{"compound": "CaN2Th", "space_group": "R-3m", "method": "hybrid DFT (HSE06)", "computed direct band gap [eV]": 2.24}
{"compound": "BaBiCaLaO6", "space_group": "P4_2/nnm", "method": "hybrid DFT (HSE06)", "computed direct band gap [eV]": 3.93, "computed electronic band gap E_g with SOC included [eV]": 3.86, "computed minimum vertical band gap in the presence of SOC [eV]": 3.94}
{"compound": "BaCuFTe", "space_group": "P4/nmm", "system": "geometry: r2SCAN", "method": "DD-RSH-CAM with spin-orbit coupling", "computed direct band gap [eV]": 2.40, "expt.": "band gap 2.3 eV (298 K, bulk sample)"}
{"compound": "CaZnMn(AsO4)2(OH)·H2O", "space_group": "P1", "method": "hybrid DFT (HSE06)", "computed direct band gap [eV]": 3.53}